Calculated properties

* rhombohedral La$_{2}$NiOsO$_{6}$ in R$\bar{3}$, #148: r2SCAN+U effective mass of electrons 2.30 m₀
* monoclinic HfTeSe$_{4}$ in C2/m, #12, atomically thin sheet, 1 ML: rVV10 (remark: doubtful) effective mass of electrons 0.16 m₀
* orthorhombic InGa$_{2}$AlSb$_{4}$ in Pmm2, #25: r2SCAN effective mass of electrons 0.04 m₀
* monoclinic Pb$_{2}$Sn$_{2}$HgS$_{5}$ in Cm, #8: r2SCAN effective mass of electrons 0.31 m₀
* trigonal SiBiTe$_{3}$ in P$\bar{3}$1m, #162: r2SCAN+D3(BJ) effective mass of electrons 0.25 m₀
* orthorhombic Mg$_{2}$HgZnSeTe$_{3}$ in Amm2, #38: GLLB-SC effective mass of electrons 0.11 m₀
* orthorhombic Cu$_{4}$Hg$_{2}$SiGeS$_{8}$ in Amm2, #38: r2SCAN effective mass of electrons 0.13 m₀
* tetragonal Cu$_{2}$HgS in I$\bar{4}$2d, #122: r2SCAN effective mass of electrons 0.33 m₀
* rhombohedral Na$_{3}$LiPb$_{3}$O$_{8}$ in R$\bar{3}$m, #166: r2SCAN effective mass of electrons 0.34 m₀
* monoclinic In$_{4}$O$_{4}$I$_{3}$Br in Cm, #8: rVV10 effective mass of electrons 0.14 m₀
* triclinic KNb$_{2}$Cl$_{11}$ in P$\bar{1}$, #2: r2SCAN+rVV10 effective mass of electrons 2.20 m₀
* monoclinic Rb$_{2}$VTeSe$_{2}$ in C2/m, #12: r2SCAN+rVV10 effective mass of electrons 2.60 m₀
* rhombohedral La$_{3}$Au$_{3}$AsP$_{2}$H$_{3}$ in R3, #146: HSE06 effective mass of electrons 0.18 m₀
* monoclinic LiHoO$_{2}$ in P2$_{1}$/c, #14: r2SCAN effective mass of electrons 0.47 m₀
* orthorhombic BaTiO$_{3}$, applied [001]–[010] shear of +3.6%: WC effective mass of electrons 0.75 m₀; vs lab value: BaTiO3 (P4mm): electron mass 6.5 m_e (n-type)
* Zn2SeTe in I-42d: N12-SX effective mass of electrons 0.12 m₀
* orthorhombic Sr$_{2}$VS$_{4}$ in Pnn2, #34: r2SCAN+rVV10 effective mass of electrons 6.80 m₀
* orthorhombic Sr$_{2}$FeO$_{3}$ in Immm, #71: r2SCAN+U effective mass of electrons 0.62 m₀
* CdMg2ZnS4 in P3m1: PBEsol effective mass of electrons 0.21 m₀
* cubic Hf$_{3}$TiRh$_{4}$Bi$_{4}$ in P$\bar{4}$3m, #215: LDA effective mass of electrons 0.20 m₀
* tetragonal CdPb$_{4}$S$_{5}$ in I4/mmm, #139, at the lattice parameters of CdPb$_{4}$Se$_{5}$: HSEsol effective mass of electrons 0.28 m₀
* tetragonal Ca$_{4}$PSbO in I4mm, #107: r2SCAN effective mass of electrons 0.28 m₀
* orthorhombic PbZrO$_{3}$ in Amm2, #38, applied [100]–[010] shear of +1.5%: HSE06 effective mass of electrons 0.35 m₀
* Sn3BrF5 in P21/c: r2SCAN effective mass of electrons 0.85 m₀
* tetragonal Ba$_{2}$MgS$_{2}$Br$_{2}$ in I4/mmm, #139: GLLB-SC effective mass of electrons 0.77 m₀
* monoclinic Sr$_{6}$SbAs$_{2}$P in P2$_{1}$/c, #14: r2SCAN+rVV10 effective mass of electrons 0.22 m₀
* Ac3AgCo2O9 in Cc: r2SCAN+U effective mass of electrons 2.90 m₀
* hexagonal InS in P6$_{3}$/mmc, #194: LDA effective mass of electrons 0.11 m₀; vs lab value: InS (orthorhombic, Pnnm): electron mass 0.4 m_e
* kyawthuite (BiSbO$_{4}$): r2SCAN effective mass of electrons 0.75 m₀
* LiUBr4 in C2/m: r2SCAN+rVV10 effective mass of electrons 1.30 m₀
* orthorhombic MgCd$_{2}$SSe$_{2}$ in Cmc2$_{1}$, #36: r2SCAN effective mass of electrons 0.17 m₀
* orthorhombic Li$_{2}$SrAsH in Cmcm, #63: r2SCAN effective mass of electrons 0.80 m₀